Calculated properties

BaSrAl4S4Se4 (C222)
functional: r²SCAN
unit-cell volume: 743.6 Å³
number of formula units Z: 2

Au5Ag6Pt19B4 (P1, triclinic)
functional: r²SCAN
unit-cell volume: 514.8 Å³
number of formula units Z: 1

In3GaAs4 (P-4m2)
functional: LDA
unit-cell volume: 207.6 Å³
number of formula units Z: 1

GaSbO4 (gallium antimonate) (I4_1md, tetragonal)
functional: r²SCAN
unit-cell volume (24 atoms): 258.0 Å³
volume per atom: 10.75 Å³

Cu2WTa (Pm, monoclinic)
functional: HSE
unit-cell volume: 57.59 Å³
number of formula units Z: 1

Ru3Al2 (P-6m2)
functional: GGA-PBEsol
unit-cell volume: 76.14 Å³
number of formula units Z: 1

VAg2CuTe4 (P-42m, tetragonal)
functional: PET-OMAD-S (machine-learned potential)
unit-cell volume: 232.5 Å³
number of formula units Z: 1
volume per atom: 29.06 Å³

ThAcPSe3 (P2_1/m, monoclinic)
functional: r²SCAN+rVV10
unit-cell volume: 308.3 Å³
number of atoms in the cell: 12

Ga4GeS4 (Cc, monoclinic)
functional: r²SCAN+rVV10
unit-cell volume: 798.5 Å³
number of formula units Z: 4

Bi3TeSe2 (P-3m1, trigonal)
functional: PBE+D3(BJ)
unit-cell volume: 365.0 Å³
number of formula units Z: 2
volume per atom: 30.42 Å³

L12-ordered PtFe3
functional: PET-OMat-S (machine-learned potential)
unit-cell volume: 52.23 Å³
number of atoms in the cell: 4

bütschliite K2CaC2O6
functional: vdW-DF3-opt2
unit-cell volume (hexagonal axes, 33 atoms): 446.5 Å³
volume per atom: 13.53 Å³

LiNa2S3 (Amm2, orthorhombic)
functional: PBEsol+D3(BJ)
unit-cell volume (24 atoms): 453.5 Å³

NaNCSe (R3m)
functional: PET-MAD-S 1.6 (machine-learned potential)
unit-cell volume (hexagonal axes): 261.7 Å³
number of atoms in the cell: 12

HgHBr (P1)
functional: PET-OMAD-S+D3(BJ) (machine-learned potential)
unit-cell volume (Z = 2): 137.2 Å³

CsH2N (P2_1/m, monoclinic)
functional: HSE
unit-cell volume: 150.0 Å³
number of atoms in the cell: 8